Crystal  Space group  experimental value  Method  Result
SrYRh$_{2}$Zn  Imm2, orthorhombic  -  r2SCAN  ΔE$_{hull}$ 63 meV/atom; cohesive energy 4.20 eV per atom; density of states at the Fermi energy 0.43 per eV per atom; band-structure Sommerfeld coefficient γ$_{band}$ 5.10 mJ/(mol K²); D$_{calc}$ 7.09 g/cm³
AgSeBr$_{4}$  C2/c, monoclinic  -  r2SCAN+rVV10  ΔE$_{hull}$ 54 meV/atom; cohesive energy 2.15 eV per atom; density of states at the Fermi energy 0.28 per eV per atom; band-structure Sommerfeld coefficient γ$_{band}$ 4.02 mJ/(mol K²); D$_{calc}$ 4.90 g/cm³
Hf$_{2}$Ni$_{3}$Al$_{9}$  C2/c, monoclinic  -  r2SCAN  ΔE$_{hull}$ 68 meV/atom; cohesive energy 4.72 eV per atom; density of states at the Fermi energy 0.36 per eV per atom; band-structure Sommerfeld coefficient γ$_{band}$ 11.8 mJ/(mol K²); D$_{calc}$ 6.25 g/cm³; SOC-corrected formation energy -0.500 eV per atom
Sc$_{6}$AlSn  P4/mmm, tetragonal  -  r2SCAN  ΔE$_{hull}$ 25 meV/atom; cohesive energy 4.25 eV per atom; density of states at the Fermi energy 0.81 per eV per atom; band-structure Sommerfeld coefficient γ$_{band}$ 15.36 mJ/(mol K²); D$_{calc}$ 3.83 g/cm³; SOC-corrected formation energy -0.378 eV per atom
La2RhCuAs2O2  P-4m2  -  r2SCAN  ΔE$_{hull}$ 27 meV/atom; cohesive energy 5.60 eV per atom; density of states at the Fermi energy 0.39 per eV per atom; band-structure Sommerfeld coefficient γ$_{band}$ 7.44 mJ/(mol K²); D$_{calc}$ 7.13 g/cm³
Ba$_{5}$NiAu  C2/c, monoclinic  -  r2SCAN  ΔE$_{hull}$ 105 meV/atom; cohesive energy 2.76 eV per atom; density of states at the Fermi energy 0.58 per eV per atom; band-structure Sommerfeld coefficient γ$_{band}$ 9.66 mJ/(mol K²); D$_{calc}$ 4.60 g/cm³; SOC-corrected formation energy -0.146 eV per atom
Sr$_{2}$MnPt$_{3}$Sn$_{4}$  P$\bar{4}$m2, tetragonal  -  r2SCAN  ΔE$_{hull}$ 53 meV/atom; cohesive energy 4.43 eV per atom; density of states at the Fermi energy 0.41 per eV per atom; band-structure Sommerfeld coefficient γ$_{band}$ 9.7 mJ/(mol K²); D$_{calc}$ 9.16 g/cm³; SOC-corrected formation energy -0.726 eV per atom
Sr$_{3}$YFe$_{2}$O$_{9}$  P$\bar{3}$m1, trigonal  -  r2SCAN+U  ΔE$_{hull}$ 77 meV/atom; density of states at the Fermi energy 0.14 per eV per atom; band-structure Sommerfeld coefficient γ$_{band}$ 4.8 mJ/(mol K²); D$_{calc}$ 5.33 g/cm³
Tm$_{10}$Mn$_{13}$C$_{18}$  I$\bar{4}$3m, cubic  -  r2SCAN  ΔE$_{hull}$ 0.0 meV/atom; density of states at the Fermi energy 0.28 per eV per atom; band-structure Sommerfeld coefficient γ$_{band}$ 26.7 mJ/(mol K²); D$_{calc}$ 8.62 g/cm³; μ$_{net}$ without 4f moments 0.00 μB per formula unit
V$_{4}$MoS$_{8}$  P6$_{3}$/mmc, hexagonal  -  r2SCAN  ΔE$_{hull}$ 128 meV/atom; cohesive energy 4.74 eV per atom; density of states at the Fermi energy 0.07 per eV per atom; band-structure Sommerfeld coefficient γ$_{band}$ 2.1 mJ/(mol K²); D$_{calc}$ 4.28 g/cm³
MgTiPd14  P4/mmm  -  r2SCAN  ΔE$_{hull}$ 23 meV/atom; cohesive energy 4.29 eV per atom; density of states at the Fermi energy 0.91 per eV per atom; band-structure Sommerfeld coefficient γ$_{band}$ 34.2 mJ/(mol K²); D$_{calc}$ 10.85 g/cm³
YbPt$_{4}$Hg  F$\bar{4}$3m, cubic  -  r2SCAN  ΔE$_{hull}$ 0.0 meV/atom; cohesive energy 4.91 eV per atom; density of states at the Fermi energy 1.10 per eV per atom; band-structure Sommerfeld coefficient γ$_{band}$ 15.54 mJ/(mol K²); D$_{calc}$ 17.7 g/cm³; SOC-corrected formation energy -0.709 eV per atom
FeRhO$_{4}$  P2$_{1}$/c, monoclinic  -  r2SCAN+U  ΔE$_{hull}$ 80 meV/atom; density of states at the Fermi energy 0.28 per eV per atom; band-structure Sommerfeld coefficient γ$_{band}$ 4.02 mJ/(mol K²); D$_{calc}$ 6.00 g/cm³
La$_{2}$Ni$_{2}$Ge  C2/c, monoclinic  -  r2SCAN  ΔE$_{hull}$ 59 meV/atom; cohesive energy 4.75 eV per atom; density of states at the Fermi energy 0.40 per eV per atom; band-structure Sommerfeld coefficient γ$_{band}$ 4.75 mJ/(mol K²); D$_{calc}$ 7.70 g/cm³
iron trialuminide (FeAl$_{3}$)  Cmcm, orthorhombic  FeAl3 (monoclinic, C2/m): density 3.95 g/cm³  r2SCAN  ΔE$_{hull}$ 58 meV/atom; cohesive energy 4.03 eV per atom; density of states at the Fermi energy 0.23 per eV per atom; band-structure Sommerfeld coefficient γ$_{band}$ 2.16 mJ/(mol K²); D$_{calc}$ 4.04 g/cm³
Zr6FeNi  Amm2  -  r2SCAN  ΔE$_{hull}$ 46 meV/atom; cohesive energy 5.54 eV per atom; density of states at the Fermi energy 1.02 per eV per atom; band-structure Sommerfeld coefficient γ$_{band}$ 19.36 mJ/(mol K²); D$_{calc}$ 6.84 g/cm³
TlCuMnTe$_{2}$Se  P2$_{1}$/m, monoclinic  -  r2SCAN+rVV10  ΔE$_{hull}$ 44 meV/atom; cohesive energy 3.33 eV per atom; density of states at the Fermi energy 0.37 per eV per atom; band-structure Sommerfeld coefficient γ$_{band}$ 5.28 mJ/(mol K²); D$_{calc}$ 7.29 g/cm³; SOC-corrected formation energy -0.370 eV per atom
Ba2Pt3RuO12  R-3m  -  r2SCAN  ΔE$_{hull}$ 62 meV/atom; cohesive energy 4.67 eV per atom; density of states at the Fermi energy 0.34 per eV per atom; band-structure Sommerfeld coefficient γ$_{band}$ 14.4 mJ/(mol K²); D$_{calc}$ 7.69 g/cm³; SOC-corrected formation energy -1.275 eV per atom
Mg$_{5}$Rh$_{6}$In  Immm, orthorhombic  -  r2SCAN  ΔE$_{hull}$ 0.0 meV/atom; cohesive energy 4.14 eV per atom; density of states at the Fermi energy 0.42 per eV per atom; band-structure Sommerfeld coefficient γ$_{band}$ 12.0 mJ/(mol K²); D$_{calc}$ 7.85 g/cm³
FeNiAl2  Fm-3m  -  r2SCAN  ΔE$_{hull}$ 37 meV/atom; cohesive energy 4.57 eV per atom; density of states at the Fermi energy 0.31 per eV per atom; band-structure Sommerfeld coefficient γ$_{band}$ 2.88 mJ/(mol K²); D$_{calc}$ 5.91 g/cm³
YbIn$_{3}$  Pm$\bar{3}$m, cubic  -  r2SCAN  ΔE$_{hull}$ 0.0 meV/atom; cohesive energy 2.79 eV per atom; density of states at the Fermi energy 0.40 per eV per atom; band-structure Sommerfeld coefficient γ$_{band}$ 3.76 mJ/(mol K²); D$_{calc}$ 8.80 g/cm³; SOC-corrected formation energy -0.492 eV per atom
Mn$_{6}$RuPt  P4/mmm, tetragonal  -  r2SCAN  ΔE$_{hull}$ 9 meV/atom; cohesive energy 4.22 eV per atom; density of states at the Fermi energy 0.41 per eV per atom; band-structure Sommerfeld coefficient γ$_{band}$ 7.76 mJ/(mol K²); D$_{calc}$ 9.20 g/cm³; SOC-corrected formation energy -0.302 eV per atom
BaCuAlGe$_{2}$  I$\bar{4}$m2, tetragonal  -  r2SCAN  ΔE$_{hull}$ 90 meV/atom; cohesive energy 3.84 eV per atom; density of states at the Fermi energy 0.21 per eV per atom; band-structure Sommerfeld coefficient γ$_{band}$ 2.50 mJ/(mol K²); D$_{calc}$ 5.89 g/cm³
Co5Pt7  Cm  -  r2SCAN  ΔE$_{hull}$ 44 meV/atom; cohesive energy 5.38 eV per atom; density of states at the Fermi energy 0.61 per eV per atom; band-structure Sommerfeld coefficient γ$_{band}$ 17.4 mJ/(mol K²); D$_{calc}$ 16.7 g/cm³; SOC-corrected formation energy -0.089 eV per atom
BaPtAl$_{4}$Ge$_{2}$  R$\bar{3}$m, rhombohedral  -  r2SCAN  ΔE$_{hull}$ 1 meV/atom; cohesive energy 4.40 eV per atom; density of states at the Fermi energy 0.35 per eV per atom; band-structure Sommerfeld coefficient γ$_{band}$ 6.64 mJ/(mol K²); D$_{calc}$ 5.58 g/cm³; SOC-corrected formation energy -0.670 eV per atom
SrAu$_{2}$BiSb  P2$_{1}$/m, monoclinic  -  r2SCAN+rVV10  ΔE$_{hull}$ 43 meV/atom; cohesive energy 3.54 eV per atom; density of states at the Fermi energy 0.22 per eV per atom; band-structure Sommerfeld coefficient γ$_{band}$ 2.60 mJ/(mol K²); D$_{calc}$ 10.24 g/cm³; SOC-corrected formation energy -0.549 eV per atom
Sr2RhZn  R3m  -  r2SCAN+rVV10  ΔE$_{hull}$ 0.0 meV/atom; cohesive energy 3.19 eV per atom; density of states at the Fermi energy 0.79 per eV per atom; band-structure Sommerfeld coefficient γ$_{band}$ 7.48 mJ/(mol K²); D$_{calc}$ 4.48 g/cm³
DyRhZn  Pnma  -  r2SCAN  ΔE$_{hull}$ 0.0 meV/atom; density of states at the Fermi energy 0.44 per eV per atom; band-structure Sommerfeld coefficient γ$_{band}$ 3.12 mJ/(mol K²); D$_{calc}$ 9.93 g/cm³
Mo$_{2}$Mn$_{3}$Ni  P6$_{3}$/mmc, hexagonal  -  r2SCAN  ΔE$_{hull}$ 153 meV/atom; cohesive energy 4.21 eV per atom; density of states at the Fermi energy 0.71 per eV per atom; band-structure Sommerfeld coefficient γ$_{band}$ 9.96 mJ/(mol K²); D$_{calc}$ 8.66 g/cm³
Hf$_{2}$PtAu  P2$_{1}$/m, monoclinic  -  r2SCAN  ΔE$_{hull}$ 25 meV/atom; cohesive energy 6.33 eV per atom; density of states at the Fermi energy 0.60 per eV per atom; band-structure Sommerfeld coefficient γ$_{band}$ 5.64 mJ/(mol K²); D$_{calc}$ 16.11 g/cm³; SOC-corrected formation energy -0.907 eV per atom
MgPt$_{12}$In$_{3}$  P4/mmm, tetragonal  -  r2SCAN  ΔE$_{hull}$ 2 meV/atom; cohesive energy 5.30 eV per atom; density of states at the Fermi energy 0.80 per eV per atom; band-structure Sommerfeld coefficient γ$_{band}$ 30.2 mJ/(mol K²); D$_{calc}$ 17.66 g/cm³; SOC-corrected formation energy -0.445 eV per atom
Y$_{2}$FeSi$_{2}$  C2/m, monoclinic  -  r2SCAN  ΔE$_{hull}$ 23 meV/atom; cohesive energy 5.15 eV per atom; density of states at the Fermi energy 0.41 per eV per atom; band-structure Sommerfeld coefficient γ$_{band}$ 4.90 mJ/(mol K²); D$_{calc}$ 4.95 g/cm³